PBEsol, quasi-harmonic to first order run on BaRu4Sb12 (Im-3) finished: mean linear thermal expansion from 300 to 1000 K by PBEsol = 9.3 10⁻⁶/K, mean linear thermal expansion at 300 K by PBEsol = 8.8 10⁻⁶/K, mean Grüneisen parameter at 300 K by PBEsol = 1.57, thermal pressure coefficient at 300 K by PBEsol = 2.67 MPa/K
PBEsol, quasi-harmonic to first order run on CsCl-type TbCd finished: mean linear thermal expansion from 300 to 1000 K by PBEsol = 11.4 10⁻⁶/K, mean linear thermal expansion at 300 K by PBEsol = 11.4 10⁻⁶/K, mean Grüneisen parameter at 300 K by PBEsol = 1.28, thermal pressure coefficient at 300 K by PBEsol = 2.14 MPa/K
PBEsol, quasi-harmonic to first order run on Rh2Te3 (R-3c) finished: mean linear thermal expansion from 300 to 1000 K by PBEsol = 7.4 10⁻⁶/K, mean linear thermal expansion at 300 K by PBEsol = 7.0 10⁻⁶/K, mean Grüneisen parameter at 300 K by PBEsol = 1.28
PBEsol, quasi-harmonic to first order run on Hf2ZrSnN (Cmcm) finished: mean linear thermal expansion from 300 to 1000 K by PBEsol = 8.6 10⁻⁶/K, mean linear thermal expansion at 300 K by PBEsol = 8.0 10⁻⁶/K, mean Grüneisen parameter at 300 K by PBEsol = 1.65
PBEsol, quasi-harmonic to first order run on Ho2SbTe (P-6m2) finished: mean linear thermal expansion from 300 to 1000 K by PBEsol = 10.0 10⁻⁶/K, mean linear thermal expansion at 300 K by PBEsol = 9.8 10⁻⁶/K, mean Grüneisen parameter at 300 K by PBEsol = 1.34, thermal pressure coefficient at 300 K by PBEsol = 1.92 MPa/K
PBEsol, quasi-harmonic to first order run on Y5NiPb3 (P6_3/mcm) finished: mean linear thermal expansion from 300 to 1000 K by PBEsol = 12.1 10⁻⁶/K, mean linear thermal expansion at 300 K by PBEsol = 11.9 10⁻⁶/K, mean Grüneisen parameter at 300 K by PBEsol = 1.42, thermal pressure coefficient at 300 K by PBEsol = 2.24 MPa/K
PBEsol, quasi-harmonic to first order run on YZn4Al4P8 (P3m1) finished: mean linear thermal expansion from 300 to 1000 K by PBEsol = 7.1 10⁻⁶/K, mean linear thermal expansion at 300 K by PBEsol = 6.1 10⁻⁶/K, mean Grüneisen parameter at 300 K by PBEsol = 0.82, thermal pressure coefficient at 300 K by PBEsol = 1.50 MPa/K